When Lu₃CuO₆ [P1̄] is calculated with DFT (PBEsol), the Debye temperature from elastic constants is 401.1 K.
When PtPdIn [C2/m] is calculated with DFT (PBEsol), the Debye temperature from elastic constants is 265.4 K.
We ran DFT (PBEsol) on Nb₂Mo [I4/mmm] and found that its Debye temperature from elastic constants is 337.1 K.
We ran DFT (PBEsol) on Li₂SrSnTe₄ [I4̄2m] and found that its Debye temperature from elastic constants is 167.9 K.
When Hf4LiCu [Cmmm] is calculated with DFT (PBEsol), the Debye temperature from elastic constants is 270.9 K.
We ran hybrid DFT (HSE06) on LaIrGaSi [Cmcm] and found that its Debye temperature from elastic constants is 215.0 K.
We ran EAM (force field) on AuPd₄ [R3̄m] and found that its Debye temperature from elastic constants is 240.1 K.
When CrMoN₂ [Cm] is calculated with MACE-MPA-0 (machine-learned potential), the Debye temperature from elastic constants is 632.6 K.
We ran DFT (r2SCAN) on YIrIn [C2/m] (on the lattice of YCoIn) and found that its Debye temperature from elastic constants is 215.8 K.
We ran DFT (PBEsol) on cesium tetraiodozincate [P2₁/m] (fixed Cs₂CdI₄ cell) and found that its Debye temperature from elastic constants is 76.24 K.
We ran DFT (r2SCAN) on In₃Ga₃P₂As₄ [P3m1] and found that its Debye temperature from elastic constants is 308.3 K.
We ran DFT (PBEsol) on Ta₂NbAu [P4/mmm] and found that its Debye temperature from elastic constants is 259.5 K.
When Pb₂MgS₃ [P3̄m1] is calculated with DFT (PBEsol), the Debye temperature from elastic constants is 262.9 K.
We ran DFT (PBEsol) on MgPb₂SnSe₄ [P2/m] and found that its Debye temperature from elastic constants is 228.8 K.
We ran DFT (PBEsol) on Ni₃Zn₃Ga₂ [Pmmm] and found that its Debye temperature from elastic constants is 327.6 K.
We ran DFT (r2SCAN) on MoCo [Pnma] and found that its Debye temperature from elastic constants is 462.0 K.
We ran DFT (PBEsol) on ZnAu [P4/mmm] (on the lattice of TaAu) and found that its Debye temperature from elastic constants is 125.9 K.
We ran PET-MAD-S 1.6 (machine-learned potential) on LiSePS [Pm] and found that its Debye temperature from elastic constants is 322.4 K.
We ran DFT (PBEsol) on KSnAs [P3m1] and found that its Debye temperature from elastic constants is 204.5 K.
We ran hybrid DFT (HSE06) on Fr₂PdH₄ [I4/mmm] and found that its Debye temperature from elastic constants is 108.0 K.
We ran DFT (PBEsol) on AgNa₂BiBr₆ [R3] and found that its Debye temperature from elastic constants is 128.3 K.
We ran SOGGA11 on SrCaO2 [I41/amd] and found that its Debye temperature from elastic constants is 467.7 K.
We ran PET-MAD-S 1.6 (machine-learned potential) on CsKAgF₅ [Pmmm] (m/n superlattice, m = 1, n = 1) and found that its Debye temperature from elastic constants is 157.6 K.
We ran hybrid DFT (HSE06) on ordered Hf₀.₅Zr₀.₅O₂ [Cmmm] and found that its Debye temperature from elastic constants is 547.3 K.